Simulation summary

Formula & Symmetry & Theory & Remark & Result \\
\hline
amorphous Si–La–O–N (22.9 at.% Si, 14.6 at.% La, 51.8 at.% O and 10.6 at.% N) & - & r²SCAN+rVV10 & a learned potential made the glass & phonon entropy at room temperature 2.15 k_B per atom; zero-point energy (ZPE) 86.0 meV atom⁻¹ \\
La$_{2}$PdSb$_{2}$ & P6$_{3}$mc, hexagonal & r²SCAN+rVV10 & - & convex hull distance ΔE$_{hull}$ 1 meV atom⁻¹; crystal binding energy relative to isolated atoms 5.06 eV per atom; density of states at the Fermi energy 0.11 per eV per atom; Sommerfeld constant without mass enhancement 1.30 mJ/(mol K²); ρ 7.18 g/cm^3; formation enthalpy with spin-orbit coupling -1.365 eV per atom \\
YbNiIn$_{2}$ & Cmcm, orthorhombic & DFT (r2SCAN) & - & crystal binding energy relative to isolated atoms 3.34 eV per atom; density of states at the Fermi energy 0.86 per eV per atom; Sommerfeld constant without mass enhancement 8.16 mJ/(mol K²); ρ 9.24 g/cm^3; formation enthalpy with spin-orbit coupling -0.486 eV per atom \\
amorphous SbTeSe (atomic ratio Sb:Te:Se = 47:24:29) & - & r²SCAN+rVV10 & a learned potential made the glass & phonon entropy at room temperature 5.76 k_B per atom; zero-point energy (ZPE) 19.1 meV atom⁻¹ \\
TiPt$_{2}$Si$_{6}$ & P$\bar{3}$m1, trigonal & PBEsol+DMFT & - & Sommerfeld coefficient 9.576 mJ/(mol K²) \\
Ca$_{3}$Au$_{4}$Sn$_{4}$ & Immm, orthorhombic & DFT (r2SCAN) & - & convex hull distance ΔE$_{hull}$ 82 meV atom⁻¹; crystal binding energy relative to isolated atoms 3.60 eV per atom; density of states at the Fermi energy 0.37 per eV per atom; Sommerfeld constant without mass enhancement 9.7 mJ/(mol K²); ρ 8.70 g/cm^3; formation enthalpy with spin-orbit coupling -0.615 eV per atom \\
BaAc$_{3}$Fe$_{4}$O$_{12}$ & Amm2, orthorhombic & r²SCAN+U & - & convex hull distance ΔE$_{hull}$ 5 meV atom⁻¹; density of states at the Fermi energy 0.10 per eV per atom; Sommerfeld constant without mass enhancement 4.8 mJ/(mol K²); ρ 8.14 g/cm^3; formation enthalpy with spin-orbit coupling -2.680 eV per atom \\
Cu$_{2}$ZnSnSe$_{3}$S & Cm, monoclinic & DFT (r2SCAN) & - & convex hull distance ΔE$_{hull}$ 20 meV atom⁻¹; crystal binding energy relative to isolated atoms 3.38 eV per atom; density of states at the Fermi energy 0.002 per eV per atom; Sommerfeld constant without mass enhancement 0.048 mJ/(mol K²); ρ 5.42 g/cm^3; formation enthalpy with spin-orbit coupling -0.491 eV per atom \\